Computed values

MnInF6 (manganese indium fluoride) (space group R-3m, rhombohedral); DFT-PBEsol (remark: doubtful); theoretical density: 4.998 g/cc; a-axis lattice constant: 7.095 angstrom; cell parameter along the c axis: 6.488 angstrom
Ni5Pt (space group C2/m); DFT-r2SCAN; computed electronic band gap: 0.00 eV
C1 Er5 Si3 (space group P6_3/mcm, hexagonal); DFT-r2SCAN; formation energy from the elements: -0.75 eV/atom
Sr2YAlCr2O7 (space group Ima2); r2SCAN+U; electric field gradient Vzz at Sr: 3.53 ×10²¹ V/m²; Sr-site field-gradient asymmetry parameter: 0.46; magnitude of the Sr quadrupole coupling constant: 26.0 MHz; maximum strontium nuclear quadrupole resonance (NQR) frequency: 4.26 MHz; electric field gradient Vzz at Y: -3.25 ×10²¹ V/m²; Y-site field-gradient asymmetry parameter: 0.21